compound & space group & method & reflectance at 450 nm [%] & reflectance at 550 nm [%] & reflectance at 633 nm [%] & reflectance at 650 nm [%] \\
\hline
Sc2CoAl8 & P4/mmm & DFT (r2SCAN) & 56 & 57 & 55 & 54 \\
Hf4Zn3Al & Pmm2 & DFT (r2SCAN) & 39 & 43 & 47 & 48 \\
orthorhombic Sc₅MgPd₆ & Immm & DFT (r2SCAN) & 30 & 38 & 58 & 63 \\
La2Pt2Ag & P4/mbm & DFT (r2SCAN) & 44 & 40 & 47 & 50 \\
orthorhombic BaSn₂Bi & Cmcm & r2SCAN+rVV10 & 54 & 55 & 55 & 54 \\
tetragonal CaAu₉Al₂ & I4₁/amd & DFT (r2SCAN) & 59 & 78 & 82 & 83 \\
BaSr4Zn5 & P4/mmm & DFT (r2SCAN) & 63 & 61 & 61 & 60 \\
tetragonal LaIn₂Sb & P4/mmm & r2SCAN+rVV10 & 57 & 64 & 73 & 73 \\
orthorhombic La₂AlSe & Cmcm & r2SCAN+rVV10 & 38 & 40 & 44 & 45 \\
orthorhombic Mg₂Pd₅Au & Pbam & DFT (r2SCAN) & 58 & 55 & 57 & 57 \\
La3YAl4 & P4/mmm & DFT (r2SCAN) & 64 & 58 & 63 & 64 \\
rhombohedral SrNi₂Sn & R3̄m & DFT (r2SCAN) & 49 & 45 & 41 & 42 \\
rhombohedral TaVC₂ & R3̄m & DFT (r2SCAN) & 41 & 45 & 49 & 51 \\
tetragonal CaScAgAu & P4mm & DFT (r2SCAN) & 39 & 48 & 58 & 58 \\
rhombohedral Ba₇Ir₁₂B₁₂ & R3̄m & DFT (r2SCAN) & 41 & 41 & 41 & 40 \\
La2NiPd & P21/m & DFT (r2SCAN) & 51 & 54 & 56 & 56 \\
Sr2PdAu3Al4 & P-4m2 & DFT (r2SCAN) & 63 & 66 & 65 & 65 \\
rhombohedral MgTi₂Pd₄Zn & R3̄m & DFT (r2SCAN) & 41 & 46 & 54 & 54 \\
ScMgAu2Si2 & P-6m2 & DFT (r2SCAN) & 48 & 49 & 46 & 45 \\
tetragonal LaRhCuGaSn & P4/nmm & DFT (r2SCAN) & 46 & 47 & 59 & 59 \\
La3Ni4Zn7 & C2/m & DFT (r2SCAN) & 58 & 59 & 62 & 62 \\
Ba6Ag5In & Immm & DFT (r2SCAN) & 50 & 34 & 28 & 31 \\
cubic ZrRhCuGa & F4̄3m & DFT (r2SCAN) & 53 & 42 & 36 & 38 \\
orthorhombic ScNiGe₃ & Cmmm & DFT (r2SCAN) & 53 & 57 & 59 & 59 \\